{"compound": "Sc2SeS2", "space_group": "Fdd2", "method": "r2SCAN meta-GGA", "remark": "doubtful", "mean electronic relative permittivity": 7.578, "long-wavelength refractive index (mean over directions)": 2.753}
{"compound": "Sr3ZnCoO6", "space_group": "C2/c", "system": "(110) surface, ending in Sr over O, from the bulk band edges", "method": "r²SCAN+U", "surface electron affinity [eV]": 2.47}
{"compound": "As3 Ga8 P4 Sb1", "space_group": "P3m1", "system": "uniaxial [112̄0] strain of +1%", "method": "GFN1-xTB (tight binding)", "volume [Å³/atom]": 23.9}
{"compound": "Hg1 Na2 O2", "space_group": "I4/mmm", "method": "r2SCAN meta-GGA", "electronic permittivity": 3.45, "ionic permittivity": 2.88, "refractive index": 1.86, "birefringence": 0.185, "reflectance below the gap": 0.090, "electronic polarisability [Å³ per formula unit]": 8.19}
{"compound": "MgScNi4", "space_group": "F-43m", "system": "neutral Sc-on-Ni antisite, 24-atom cell", "method": "r2SCAN meta-GGA", "density of states within about 0.4 eV of the Fermi level [states/eV per atom]": 0.674}
{"compound": "Cu2 F6 Fe1", "space_group": "P2₁/c", "method": "r²SCAN+U", "energy above hull [meV/atom]": 54, "density [g/cm³]": 4.48}
{"compound": "Cd4 S1 Se1 Te2", "space_group": "I4̄", "method": "r²SCAN+rVV10", "bulk modulus [GPa]": 50}
{"compound": "antiperovskite rubidium auride oxide", "method": "r2SCAN meta-GGA", "shear modulus [GPa]": 10, "Young's modulus [GPa]": 26}